First-principles data

According to HSE06+D3, F₈HfZr₃ [R3m] has a unit cell volume (hexagonal axes) of 499.7 Å³ and a number of atoms in the cell of 36. According to r2SCAN, NbO₄Si [P2₁] has a unit cell volume (Z = 8) of 616.8 Å³.